Calculated properties

| compound | space group | system | lab value | method | remark | result |
|---|---|---|---|---|---|---|
| rutile-type SnO2(100)/Ir(001) interface | - | - | - | r²SCAN+rVV10 | - | interfacial separation 1.58 Å |
| a-Ge–As–Te–Se (31 at.% Ge, 18 at.% As, 24 at.% Te and 27 at.% Se) | - | - | - | r²SCAN+rVV10 | a learned potential made the glass | volumetric mass density 4.918 g/cm3; Young's modulus E 24.291 GPa; ⟨CN⟩ 2.807; bond length averaged over all bonds 2.517 Å; formation energy E_f -0.033 eV per atom |
| TaVO5 | P21/c | Ti on Ta's site, site 4e at 0.44 0.75 0.8 | - | r²SCAN with HSE06 band edges | - | emission linewidth at 300 K for electron capture by the 0 charge state 0.50 eV |
| K3YNp2S6 | C2/m | - | - | r²SCAN+rVV10 | - | E_form -2.03 eV per atom |
| BaYPd2As2 | #164 | - | - | r2SCAN meta-GGA | - | E_form -1.21 eV per atom |
| V3Si contact on Si(111), with P segregation | - | - | - | r2SCAN meta-GGA | - | interface energy per unit area 0.54 J/m² |
| Li6Pd2O7 | P-1 | - | - | r²SCAN shifted to the HSE06 gap | - | calculated offset of the absorption onset above the band gap 0.18 eV; direct optical absorption onset E_onset at 10 μm⁻¹ 2.74 eV; α_dir(589 nm) 0.00 per μm; η_max of an ideal 0.5 μm thick solar cell (direct transitions only) 9.3 % |
| Cu15Au4Ge(113) slab | #123 | - | - | r2SCAN meta-GGA | - | electron work function 4.72 eV |
| InGa12Al6 | #166 | - | - | r2SCAN meta-GGA | - | d_NN(Ga–Al) 2.69 Å; nearest-neighbour Ga–Ga distance 2.71 Å; d_NN(In–Ga) 2.84 Å |
| AgAu2Zn8 | #71 | - | - | r2SCAN meta-GGA | - | colour parameter L* 87; colour parameter a* 4; b* 4; chroma in the CIE L*a*b* colour space 5 |
| Au4InBiSb2 | #139 | - | - | r2SCAN meta-GGA | - | absorption cross section per unit volume of a small sphere in water from 400 to 700 nm 7.2 μm²/μm³; absorption cross section per unit volume of a small sphere in water from 700 to 1350 nm 1.7 μm²/μm³ |
| Ag2CdSiS4 | #31 | Ag 3d core level, reference: silver, in space group 225 | - | r2SCAN meta-GGA | - | binding energy below the valence band edge 367.48 eV; core-level shift -0.82 eV; initial-state contribution to the core-level shift -1.84 eV; BE shift due to core-hole screening 1.02 eV |
| amorphous Sn54Zn46 oxide | - | - | - | r²SCAN+rVV10 | a learned potential made the glass | Cahill-Pohl minimum thermal conductivity at 300 K 0.96 W m-1 K-1; high-temperature limit of the Cahill-Pohl minimum thermal conductivity 1.1 W m-1 K-1; v_L 5.13 km s⁻¹; transverse speed of sound 2.61 km s⁻¹ |
| Ir2PdLi3 | #65 | - | - | DFT-LDA | - | mean density of states in a window of roughly ±0.2 eV centred on E_F 0.808 states/eV per atom |
| BiIn3Te6 | #11 | - | - | r²SCAN+rVV10 | - | average Bi Bader charge 0.72 e; average In Bader charge 0.84 e; average Te Bader charge -0.54 e |
| CaMg14Ti | Pm | - | - | r2SCAN meta-GGA | - | average QTAIM atomic volume of Ca 15.6 Å³; average QTAIM atomic volume of Mg 22.6 Å³; average QTAIM atomic volume of Ti 41.3 Å³ |
| Sr2AgAu3Zn4 | #115 | - | - | r2SCAN meta-GGA | - | colour parameter L* 88; colour parameter a* -1; b* 2; chroma in the CIE L*a*b* colour space 2 |
| SrBi2O6 | #193 | - | - | r²SCAN+SOC | - | thermopower of the undoped material at 900 K assuming DOS-proportional scattering -927 μV K⁻¹ |
| AlMoO4 | #65 | - | - | r²SCAN+U | - | d_NN(Al–O) 1.88 Å; d_NN(Mo–O) 1.90 Å |
| CuFe5(PO4)6 | #146 | - | - | r²SCAN+U | - | number of electrons in occupied 3d states per Cu atom 8.9; occupied Cu 3d band center relative to the valence band maximum -4.84 eV; number of electrons in occupied 3d states per Fe atom 5.6; occupied Fe 3d band center relative to the valence band maximum -5.96 eV; number of electrons in occupied 3p states per P atom 1.0; occupied P 3p band center relative to the valence band maximum -5.13 eV |
| Mn2AlIn | #123 | - | - | DFT-LDA | doubtful: it includes the strain energy of another functional's geometry | E_form 0.06 eV per atom |
| Ca3Al2O6 | #139 | - | Ca3Al2O6 (Pa-3): formation enthalpy = -861 kcal/mol, or -3.39 eV/atom (298 K) | LAK | doubtful: it includes the strain energy of another functional's geometry | E_form -3.28 eV per atom |
| PaOI2 | R3m | - | - | HSE06 hybrid DFT | - | calculated minimum direct energy gap 1.82 eV |
| AlPO4 | P21 | holes | - | r²SCAN+SOC | - | largest ratio of power factor to scattering time at 300 K 13 ×10¹⁰ W/(m K² s); largest ratio of power factor to scattering time at 600 K 25 ×10¹⁰ W/(m K² s); largest ratio of power factor to scattering time at 900 K 28 ×10¹⁰ W/(m K² s) |